First-principles data

r²SCAN gives BaInGeH (P3m1, No. 156) a G of 33 GPa and a Young's modulus E of 78 GPa. r²SCAN gives V3CrB4 (Pmm2, No. 25) a G of 247 GPa, a Young's modulus E of 579 GPa, a Poisson's coefficient ν of 0.17, a mass density of 5.87 g cm⁻³, a bulk modulus (K) of 295 GPa and an elastic anisotropy (universal index) of 0.11.